Calculated properties

DFT-PBEsol predicts that PbCd3S2Se2 in Cm (+2% biaxial strain in the (100) plane) has a first-shell Se bond distance (max.) of 2.885 Å and an out-of-plane strain ε_⊥ for the (100) orientation of -2.576 %.